an optimally tuned hybrid (PBE-based) gives CuGeAsSe (Pca21) a quadratic spread of the Wannier function used to tune the functional of 6.46 Å².